First-principles data

Q: What does r2SCAN give for Cu₉Zn₇Ga₂ (No. 162)?
A: The formation energy per atom is -0.11 eV per atom.

Q: What does r2SCAN+rVV10 give for InGaP₂S₈ (No. 16)?
A: The electron band mass is 4.30 m0.

Task: estimate the r2SCAN result for Rb2LaAtO6 (R-3m).
Answer: mean Rb Bader volume 26.8 Å^3, mean La Bader volume 19.6 Å^3, mean At Bader volume 11.3 Å^3 and mean O Bader volume 17.5 Å^3

Q: What does r2SCAN give for BaGaH₄I (No. 12)?
A: The ΔE_hull is 30 meV/atom, the cohesive energy per atom is 2.83 eV per atom, the D_calc is 3.97 g/cm3 and the SOC-corrected formation energy is -0.613 eV per atom.

Q: What does r2SCAN+rVV10 give for a-Hf₀.₃₆Nb₀.₂₉Y₀.₂₉Si₀.₀₆O₂ (remark: a learned potential made the glass)?
A: The Cahill-Pohl minimum thermal conductivity at 300 K is 0.94 W/(m·K), the κ_min (Cahill-Pohl, high-T limit) is 1.1 W/(m·K), the vL is 5.12 km s⁻¹ and the shear wave velocity is 2.65 km s⁻¹.

Q: What does r2SCAN give for Ba₂BiSbO₆ (No. 8)?
A: The median energy of optical excitations is 6.285 eV.

Task: estimate the PBEsol result for Ba₂NF (No. 166) (at a pressure of 4 GPa) (remark: doubtful).
Answer: static relative permittivity 255.5

Task: estimate the AMSET (r2SCAN's bands fitted to HSE06's, with spin-orbit coupling) result for pyrite-type CdS2 (Pa-3) (temperature: 900, bands: hse06, carriers: electrons, doping: 19).
Answer: POP share of the total electron scattering rate at 900 K (pure crystal) 95 %, Fröhlich scattering rate for electrons in the pristine material at 900 K 402.6 per ps, electrical conductivity at an electron concentration of 10¹⁹ cm⁻³ and 900 K (AMSET) 12 S/cm and AMSET thermopower at n = 10¹⁹ cm⁻³ and T = 900 K -543 μV K⁻¹

Task: estimate the r2SCAN result for In₃Sb₅O₁₂ (No. 217).
Answer: electron band mass 1.10 m0

Q: What does r2SCAN+rVV10 give for CH3O4PZn (R-3)?
A: The average partial charge on zinc by Bader partitioning is 1.44 e, the average partial charge on hydrogen by Bader partitioning is 0.26 e, the average partial charge on carbon by Bader partitioning is -0.15 e, the average partial charge on phosphorus by Bader partitioning is 3.63 e and the average partial charge on oxygen by Bader partitioning is -1.43 e.

Q: What does r2SCAN give for the (010) surface of SbOCl (P21/c) (ending in Sb over O)?
A: The lowest empty surface level below the bottom of the conduction band is 0.26 eV and the isotropic surface stress f (tensile positive) is 0.2 N/m.

Task: estimate the r2SCAN result for Ti4PdBi (C2/m).
Answer: magnetic moment 0.11 μB per atom

Q: What does BEEF-vdW give for rock-salt BaSe?
A: The formation energy per atom is -2.15 eV per atom.
Measurements on BaSe (Fm-3m) find a formation enthalpy of -1.93 eV/atom (298.15 K).

Task: estimate the r2SCAN result for Ti₅Mo₃ (No. 123).
Answer: D_calc 6.726 g/cm3, average nearest-neighbour interatomic distance 2.684 Å, unit cell dimension a 3.228 Å, lattice parameter c 12.49 Å and mean distance d_avg of the 10 nearest atoms from the Ti site 2.852 Å

Task: estimate the r2SCAN result for Dy3FeGaSe7 (P63).
Answer: ab-plane hole mass 5.3 m0 and m*h,∥c 1.9 m0

Q: What does r2SCAN give for Ba6Sr2Pt (Fm-3m)?
A: The Ba-5d N(EF) per eV per Ba atom is 0.75, the Sr-4d N(EF) per eV per Sr atom is 0.76 and the Pt-5d N(EF) per eV per Pt atom is 0.038.